Calculated properties

At the r2SCAN+rVV10 level, a film of hexagonal AuSn(101̄1) on spinel zinc thioaluminate (110) shows a d_min (film–substrate) of 2.43 Å and an interface dipole potential step ΔV of -0.43 eV.

According to r2SCAN+rVV10, a film of hexagonal tungsten mononitride (101̄0) on cubic lead sulfide (100) has a d_min (film–substrate) of 3.14 Å.

According to r2SCAN+rVV10, a film of cubic yttrium antimonide (100) on hexagonal BaAgP(101̄0) has a d_min (film–substrate) of 2.89 Å and an interface dipole potential step ΔV of 0.35 eV.

According to r2SCAN+rVV10, a film of titanium disilicide (010) (Cmcm) on tetragonal Ca₄Sb₂O(001) has a d_min (film–substrate) of 2.89 Å and an interface dipole potential step ΔV of 0.92 eV.

According to r2SCAN+rVV10, a film of fcc palladium(100) on orthorhombic Bi₂GeO₅(110) has a d_min (film–substrate) of 2.22 Å and an interface dipole potential step ΔV of 1.20 eV.

At the r2SCAN+rVV10 level, a film of titanium disilicide (021) (Cmcm) on zinc-blende aluminum antimonide (110) shows a d_min (film–substrate) of 2.41 Å and an interface dipole potential step ΔV of 0.643 eV.

According to r2SCAN+rVV10, a film of cubic cobalt disilicide (110) on α-SrTa₂O₆(001) has a d_min (film–substrate) of 1.69 Å and an interface dipole potential step ΔV of 1.50 eV.

According to r2SCAN+rVV10, a film of orthorhombic YCuS₂(101) on cubic silicon(100), lattice match 2 has a d_min (film–substrate) of 2.21 Å and an interface dipole potential step ΔV of -0.636 eV.

At the r2SCAN+rVV10 level, a film of tetragonal barium titanate (210) on antifluorite magnesium silicide (111) shows a d_min (film–substrate) of 1.89 Å.

According to r2SCAN+rVV10, a film of tantalum nitride (112̄0) (P6̄2m) on monoclinic SrBi₂O₄(100) has a d_min (film–substrate) of 3.17 Å.

At the r2SCAN+rVV10 level, Fm-3m NdTe(100) on 4H SiC(0001)A shows a d_min (film–substrate) of 2.35 Å and an interface dipole potential step ΔV of -0.40 eV.

According to r2SCAN+rVV10, a film of cubic HfRu(110) on orthorhombic perovskite sodium magnesium fluoride (001) has a d_min (film–substrate) of 2.10 Å and an interface dipole potential step ΔV of 1.31 eV.